WC run on NbPd2 [Immm, orthorhombic] finished: conventional cell volume (6 atoms) = 92.10 Å³, volume per atom = 15.35 Å³
revPBE+D3 run on NbSbO4 [Pna21] finished: volume of the unit cell (24 atoms) = 324.2 Å³
DFT (PBEsol) run on α-Ga2O3 [R-3c, rhombohedral] finished: volume of the conventional unit cell (hexagonal axes) = 292.1 Å³, number of formula units Z = 6
HSE12 run on Zr3NbAl2C2 [P3m1, trigonal] finished: cell volume = 130.8 Å³, number of formula units Z = 1
r2SCAN+rVV10 run on CsLaGeS4 [P21/m, monoclinic] finished: unit cell volume (Z = 2) = 397.9 Å³
SevenNet-0 (machine-learned potential) run on MnFe3Te4 [P-42m, tetragonal] finished: volume of the conventional unit cell (8 atoms) = 215.9 Å³
r2SCAN+D4 run on Li3AgTe4F20 [I-4] finished: unit cell volume (Z = 2) = 781.2 Å³
DFT (PBE) run on CdZnO2 [P3m1, trigonal] finished: unit-cell volume (8 atoms) = 117.1 Å³
HSE06 hybrid DFT run on CuTl3As2Se2 [P-4m2, tetragonal] finished: volume of the conventional unit cell (8 atoms) = 225.0 Å³, volume per atom = 28.13 Å³
r2SCAN+rVV10 run on cubic Na2S finished: unit-cell volume = 272.6 Å³, number of atoms in the cell = 12
DFT-LDA run on Au4InBi [R3, rhombohedral] finished: unit cell volume (hexagonal axes) = 357.2 Å³, number of atoms in the cell = 18
DFT (PBEsol) run on CO2 [I-42d, tetragonal] finished: conventional cell volume (12 atoms) = 91.08 Å³, volume per atom = 7.590 Å³
r2SCAN meta-GGA run on VMnFeCo [F-43m, cubic] (remark: doubtful) finished: volume of the unit cell = 197.4 Å³, number of formula units Z = 4
r2SCAN meta-GGA run on Zr6GeSi [Amm2, orthorhombic] finished: volume of the unit cell = 337.6 Å³, number of formula units Z = 2
PET-OMat-S (machine-learned potential) run on YIrP [P-62m, hexagonal] finished: cell volume (9 atoms) = 154.6 Å³
DFT-LDA run on Ti4SiN2 [Cmcm, orthorhombic] finished: unit cell volume (28 atoms) = 323.4 Å³